Calculated properties

BaSrScAsO<sub>6</sub> (space group F-43m); r2SCAN; unit cell volume (Z = 4): 495.4 Å³; volume per atom: 12.39 Å³
ZrGeSi2O8 (space group C2); PBEsol; unit cell volume (24 atoms): 405.3 Å³
CrCo<sub>5</sub> (space group P-62m); r2SCAN (remark: doubtful); unit cell volume: 65.84 Å³; number of atoms in the cell: 6
Ta<sub>3</sub>B<sub>4</sub> (space group Immm); PBEsol; unit cell volume (Z = 2): 143.0 Å³; volume per atom: 10.22 Å³
CdZn<sub>3</sub>Te<sub>4</sub> (space group P-4m2); PET-MAD-S 1.6 (machine-learned potential); unit cell volume: 240.7 Å³; number of formula units Z: 1; volume per atom: 30.08 Å³
Mg8SeTe7 (space group Pmm2); PBEsol; unit cell volume: 517.3 Å³; number of formula units Z: 1; volume per atom: 32.33 Å³
NaPt<sub>4</sub>Sb<sub>2</sub> (space group R-3m); PBE; unit cell volume (hexagonal axes): 429.2 Å³; number of formula units Z: 3
Ca<sub>6</sub>SiGeO<sub>2</sub> (space group P4/mmm); PBEsol; unit cell volume (10 atoms): 202.9 Å³
W<sub>2</sub>Ir<sub>3</sub>Co<sub>3</sub> (space group P-6m2); PBEsol; unit cell volume (Z = 1): 103.8 Å³; volume per atom: 12.98 Å³
WRu<sub>3</sub> (space group P6<sub>3</sub>/mmc); PBEsol; unit cell volume (8 atoms): 111.0 Å³
Sr<sub>2</sub>HgWO<sub>6</sub> (space group I4/m); r2SCAN+rVV10; unit cell volume: 278.0 Å³; number of atoms in the cell: 20
Mg<sub>2</sub>BeO<sub>3</sub> (space group Cmc2<sub>1</sub>); r2SCAN; unit cell volume (48 atoms): 418.6 Å³
Sr<sub>3</sub>Sc<sub>2</sub>O<sub>7</sub> (space group I4/mmm); PBEsol; unit cell volume: 340.8 Å³; number of atoms in the cell: 24; volume per atom: 14.20 Å³
W2GaC (space group R-3m); HSE12s; unit cell volume (hexagonal axes, Z = 3): 157.2 Å³
Ba2BiPbO6 (space group C2/m); revPBE; unit cell volume (Z = 2): 342.2 Å³
vacancy-ordered double perovskite Cs2SnCl6 (space group Fm-3m); PBEsol; unit cell volume (Z = 4): 1101 Å³
Zn4As2S (space group P4/mmm); PET-OMat-S (machine-learned potential); unit cell volume (Z = 1): 139.1 Å³
WICl2 (space group Ama2); r2SCAN+U; unit cell volume: 909.8 Å³; number of atoms in the cell: 32
LuTaN2O (space group Pmc21); PBEsol; unit cell volume (10 atoms): 122.3 Å³
InAl<sub>2</sub>As<sub>2</sub>Sb (space group P3m1); PBEsol; unit cell volume (Z = 1): 158.9 Å³; volume per atom: 26.48 Å³
Pt<sub>12</sub>Si<sub>5</sub> (space group I4/m); r2SCAN; unit cell volume: 501.8 Å³; number of formula units Z: 2
inverse spinel Fe<sub>2</sub>TiO<sub>4</sub> (space group Imma); vdW-DF3-opt2; unit cell volume: 294.8 Å³; number of formula units Z: 4
In<sub>3</sub>AlP<sub>3</sub>N (space group Pmm2); r2SCAN; unit cell volume (8 atoms): 168.6 Å³
Zr<sub>2</sub>Ta<sub>2</sub>MoC<sub>5</sub> (space group Imm2); r2SCAN; unit cell volume: 232.7 Å³; number of formula units Z: 2; volume per atom: 11.63 Å³
HfZrO4 (space group P21); PBEsol; unit cell volume (12 atoms): 132.7 Å³
SrLaPt<sub>2</sub>Ga<sub>2</sub> (space group P-3m1); r2SCAN; unit cell volume: 141.1 Å³; number of atoms in the cell: 6; volume per atom: 23.52 Å³
Cs<sub>3</sub>CuCd<sub>2</sub>F<sub>9</sub> (space group C2/m); r2SCAN; unit cell volume (Z = 2): 504.6 Å³
BaSrYNbO<sub>6</sub> (space group I-4); HSE06; unit cell volume (Z = 2): 289.5 Å³
In<sub>2</sub>AlN<sub>2</sub>P (space group Imm2); PBEsol; unit cell volume (Z = 2): 168.8 Å³
SrZnCl<sub>4</sub> (space group I4<sub>1</sub>/a); PET-MAD-S 1.6 (machine-learned potential); unit cell volume (Z = 4): 609.0 Å³
Pb<sub>2</sub>CGe (space group R3m); PBEsol; unit cell volume (hexagonal axes, 12 atoms): 295.1 Å³
In<sub>3</sub>Al<sub>2</sub>Ga<sub>2</sub>P<sub>2</sub>As<sub>5</sub> (space group Cm); r2SCAN; unit cell volume (28 atoms): 682.2 Å³; volume per atom: 24.36 Å³